Simulation summary

monoclinic Cs2SrMg2S4 in C2/m, No. 12 by WC (remark: doubtful) => hole effective mass (harmonic mean over directions) 1.557 m_0
monoclinic SbNSe in P21/c, No. 14, (001) in-plane biaxial strain of +2% by optB88-vdW => hole effective mass (harmonic mean over directions) 0.318 m_0
orthorhombic Na2GeO3 in Cmc21, No. 36 by r2SCAN+rVV10 (remark: doubtful) => hole effective mass (harmonic mean over directions) 3.347 m_0
hexagonal CuCNO in P63mc, No. 186 by PBEsol (remark: doubtful) => hole effective mass (harmonic mean over directions) 2.027 m_0
monoclinic Be2Cd2Se3Te in C2, No. 5 by r2SCAN => hole effective mass (harmonic mean over directions) 0.307 m_0, G_Hill 28.06 GPa, Young's modulus (Voigt–Reuss–Hill average) 72.82 GPa, Poisson's ratio ν_H in the Hill approximation 0.298, polycrystalline longitudinal sound velocity 4.274 km/s
monoclinic Sn2Nb2O7 in C2/m, No. 12 by LDA => hole effective mass (harmonic mean over directions) 0.617 m_0
trigonal HfPt2S5Se in P3m1, No. 156 by LDA => hole effective mass (harmonic mean over directions) 0.278 m_0
cubic Rb2NaFeBr6 in Fm-3m, No. 225 by mBEEF (remark: not the ground state; doubtful) => hole effective mass (harmonic mean over directions) 1.387 m_0
BaSr2ZnTe4 in P2/m by WC => hole effective mass (harmonic mean over directions) 0.213 m_0
21R-SiC in R3m, No. 160, under 6 GPa pressure by PBEsol => hole effective mass (harmonic mean over directions) 0.637 m_0 [experiment: SiC (phase not stated) at ambient pressure: hole mass = 1 m_e]
Ga2Al3Sb3As2 in Imm2 by PBEsol => hole effective mass (harmonic mean over directions) 0.257 m_0, G_Hill 33.66 GPa, Young's modulus (Voigt–Reuss–Hill average) 84.91 GPa, Poisson's ratio ν_H in the Hill approximation 0.261, hardness (Vickers, empirical estimate) 5.082 GPa
Ge4RuP4 in P1, -2.25% uniaxial strain along [100], other dimensions held by r2SCAN => hole effective mass (harmonic mean over directions) 1.075 m_0, E_strained − E_unstrained 6.050 meV per atom, uniaxial stress (tension positive) -4.596 GPa
triclinic C16H11IO in P1, No. 1, under 2 GPa pressure by LDA => hole effective mass (harmonic mean over directions) 1.826 m_0
NaBaSb in P4/nmm by vdW-DF3-opt2 => hole effective mass (harmonic mean over directions) 0.270 m_0
monoclinic Al2Ti2O7 in C2/c, No. 15, under 6 GPa pressure by r2SCAN (remark: doubtful) => hole effective mass (harmonic mean over directions) 2.916 m_0
monoclinic Ga4Se5S in Cm, No. 8 by HLE17 (remark: doubtful) => hole effective mass (harmonic mean over directions) 1.141 m_0